First-principles data

CHGNet 0.3.0 (machine-learned potential) predicts that cubic CsGeBr$_3$ has a cell volume V of 175.6 Å³ and a number of formula units Z of 1.